compound	symmetry	functional	result
tetragonal Cu2BeGeS4	I-42m	DFT-r2SCAN	Kurtz–Perry effective second-harmonic generation coefficient dKP 15.3 pm/V; d_max for E(2ω) ∥ E(ω) 20.9 pm/V; Miller's delta 0.048 pm/V
monoclinic Au2B2Se3S	C2	DFT-r2SCAN	Kurtz–Perry effective second-harmonic generation coefficient dKP 43.0 pm/V; d_max for E(2ω) ∥ E(ω) 73.8 pm/V; Miller's delta 0.052 pm/V
monoclinic Y4MgS7	Cm	DFT-r2SCAN	Kurtz–Perry effective second-harmonic generation coefficient dKP 2.91 pm/V; d_max for E(2ω) ∥ E(ω) 4.02 pm/V; Miller's delta 0.020 pm/V
cubic Zn4Se3S	P-43m	DFT-r2SCAN	Kurtz–Perry effective second-harmonic generation coefficient dKP 15.8 pm/V; d_max for E(2ω) ∥ E(ω) 21.6 pm/V; refr. index 2.481; Miller's delta 0.116 pm/V